Computed values

Within PET-OMat-S (machine-learned potential), HgMg2Te5Zn2 (space group R3m) is found to have a conventional cell volume (hexagonal axes) of 989.5 Å³ and a number of formula units Z of 3.
B2GaLiO5 (space group Pna2_1) was studied in DFT (r2SCAN), where its cell volume (36 atoms) equals 386.3 Å³.
Pd7RhS8 (space group P-4) was studied in DFT (r2SCAN), where its unit cell volume (Z = 1) equals 277.4 Å³.
Within SevenNet-l3i5 (machine-learned potential), Co6Ge2MgSi4 (space group P3m1) is found to have a volume of the conventional unit cell of 161.4 Å³ and a number of atoms in the cell of 13.